Calculated properties

- AlN, C replacing N (C_{N}): HSE (1+/0) level relative to the valence band maximum 0.71 eV, donor ionization energy (1+/0) 4.89 eV, acceptor ionization energy (0/1-) 1.69 eV, (0/1-) level's depth below the conduction band minimum 3.91 eV
- Sc2BC2 (I4/mmm): phonons alone in r²SCAN, at 300 K electron MFP at room temperature from r²SCAN 8.0 nm
- K2AgF3 (Immm): r²SCAN CBM effective mass 0.60 m₀
- Rb2MgThSe4 (P2/m, no. 10): r²SCAN+rVV10 conduction-band effective mass along b 0.52 m₀, effective mass of electrons in the [101] direction 0.61 m₀, me* at 9° from [10−1] 5.3 m₀